{"compound": "B2CS", "space_group": "#122", "method": "DFT (r2SCAN)", "conduction-band density-of-states effective mass [m0]": 0.93, "electron effective density of states (Nc) at room temperature [cm⁻³]": 2.3e+19, "energy separation to the next conduction band [eV]": 0.67, "valence-band hole effective mass [m0]": 0.37, "m_dh* [m0]": 0.86, "N_v at room temperature [cm⁻³]": 2e+19}
{"compound": "Ta3Se4S2", "space_group": "#156", "method": "r2SCAN+rVV10", "average Bader charge of Ta [e]": 1.71, "average Bader charge of Se [e]": -0.80, "average Bader charge of S [e]": -0.96}
{"compound": "Y6CTe3S2", "space_group": "#12", "method": "DFT (r2SCAN)", "ε″ (interband, 0.5 eV)": 7.4, "ε″ (interband, 0.75 eV)": 20, "ε″ (interband, 1 eV)": 13, "ε″ (interband, 1.25 eV)": 6.5, "ε″ (interband, 1.5 eV)": 4.5, "ε″ (interband, 2 eV)": 8.2}
{"compound": "VCrB4", "space_group": "#71", "method": "DFT (r2SCAN)", "elastic modulus c44 [GPa]": 184, "elastic modulus c55 [GPa]": 191, "elastic modulus c66 [GPa]": 274}
{"compound": "YOF (yttrium oxyfluoride)", "space_group": "#62", "method": "DFT (r2SCAN)", "principal component of the electric field gradient at the yttrium site [×10²¹ V/m²]": 4.20, "η_Q(Y)": 0.92, "principal component of the electric field gradient at the oxygen site [×10²¹ V/m²]": -0.68, "η_Q(O)": 0.25, "O NQCC (absolute value) [MHz]": 0.423, "highest ν_NQR(O) [MHz]": 0.125}
{"compound": "monoclinic ZrO2", "space_group": "P21/c", "system": "La on Zr's site next to Sc on Zr's site", "method": "DFT (r2SCAN)", "pairing energy (La_Zr^{1-} + Sc_Zr^{1-} → (La_Zr-Sc_Zr)^{2-}, positive = bound) [eV]": -0.09}
{"compound": "YCo3B2", "space_group": "P6/mmm", "method": "hybrid DFT (HSE06)", "DOS within ~0.2 eV of E_F [states/eV per atom]": 0.302}
{"compound": "WP2O7", "space_group": "#205", "method": "r2SCAN+U", "magnetic moment [μ_B/atom]": 0.00}
{"compound": "BaPd(PO4)2", "space_group": "#12", "system": "native palladium interstitial", "method": "r2SCAN with HSE06 band edges", "remark": "further charges may be stable", "ZPL of the conduction-band-to-defect transition (initial charge state +2) [eV]": 1.36, "classical barrier for nonradiative electron capture in the +2 charge state [eV]": 0.18}
{"compound": "AgB4O6F (001)", "space_group": "#5", "system": "F-terminated, with B beneath", "method": "DFT (r2SCAN)", "mean tensile surface stress (τ_11 + τ_22)/2 [N/m]": -0.1}
{"compound": "Ni3SnTe4", "space_group": "#164", "method": "r2SCAN+rVV10", "cell volume per atom [Å³ per atom]": 21.4}
{"compound": "Rb2Al(IO3)6", "space_group": "#148", "method": "DFT (r2SCAN)", "magnetic moment [μ_B/atom]": 0.03}
{"compound": "Au2BrI", "space_group": "#113", "system": "-1% uniaxial strain along [110]", "method": "rVV10", "softest optical mode frequency at q = 0 (negative if unstable) [cm⁻¹]": 20.14}
{"compound": "CdZn2Se2Te", "space_group": "#156", "method": "DFT (r2SCAN)", "electron band mass [m0]": 0.09}
{"compound": "CaPd2In", "space_group": "#194", "method": "DFT (r2SCAN)", "Fermi-level DOS projected onto Ca 3d orbitals (per eV per Ca atom)": 0.27, "Fermi-level DOS projected onto Pd 4d orbitals (per eV per Pd atom)": 0.17, "Fermi-level DOS projected onto In 5s orbitals (per eV per In atom)": 0.075, "Fermi-level DOS projected onto In 5p orbitals (per eV per In atom)": 0.62}
{"compound": "non-crystalline SiBaOx (Si:Ba = 74:26)", "method": "r2SCAN+rVV10", "remark": "a learned potential made the glass; this method failed its lab check; its conductivities tend to be low", "thermal conductivity at 100 K from Allen-Feldman theory [W/m·K]": 0.338, "thermal conductivity at 150 K from Allen-Feldman theory [W/m·K]": 0.449, "thermal conductivity at 200 K from Allen-Feldman theory [W/m·K]": 0.527, "thermal conductivity at 250 K from Allen-Feldman theory [W/m·K]": 0.585, "thermal conductivity at 400 K from Allen-Feldman theory [W/m·K]": 0.692, "thermal conductivity at 500 K from Allen-Feldman theory [W/m·K]": 0.732}